Calculated properties

Formula & Symmetry & Method & Result \\
\hline
Sn$_2$Al$_2$PdIrY$_3$ & Amm2 & DFT-r2SCAN & E_above_hull 71 meV per atom; cohesive energy (E$_{coh}$) 5.03 eV atom⁻¹; electronic DOS g(E$_F$) 0.41 per eV per atom; γ$_{band}$ 8.73 mJ/(mol K²); ρ 7.27 g cm⁻³; spin-orbit-corrected formation energy per atom -0.882 eV atom⁻¹ \\
intermetallic La$_5$Sc$_4$In$_4$ & I4/m & DFT-r2SCAN & E_above_hull 40 meV per atom; cohesive energy (E$_{coh}$) 3.91 eV atom⁻¹; electronic DOS g(E$_F$) 0.67 per eV per atom; γ$_{band}$ 20.7 mJ/(mol K²); ρ 5.50 g cm⁻³ \\
CoGeNS$_2$ & Pmn2$_1$ & PET-MAD, harmonic, at constant volume, on a structure that the potential relaxed and DFT didn't & MLIP harmonic C$_V$(298 K) 99.5 J/(mol K) \\
intermetallic RhPt$_2$Cu & P4/mmm & DFT-r2SCAN & E_above_hull 40 meV per atom; cohesive energy (E$_{coh}$) 5.25 eV atom⁻¹; electronic DOS g(E$_F$) 0.79 per eV per atom; γ$_{band}$ 7.44 mJ/(mol K²); ρ 16.46 g cm⁻³; spin-orbit-corrected formation energy per atom -0.077 eV atom⁻¹ \\